Calculated properties

compound & symmetry & functional & result \\
\hline
As1 Ba1 Ca2 P1 & P4mm & DFT (PBEsol) & shear modulus (Hill average) 9.00 GPa; Young's modulus (Hill average) 24.52 GPa; elastic constant C11 55.32 GPa; elastic constant C12 11.32 GPa; elastic constant C13 23.21 GPa \\
Cr3 Mn1 Nb2 & P63/mmc & DFT (r2SCAN) & states at the Fermi level per eV per atom of its element (Nb 4d) 0.62; states at the Fermi level per eV per atom of its element (Cr 3d) 0.77; states at the Fermi level per eV per atom of its element (Mn 3d) 0.79 \\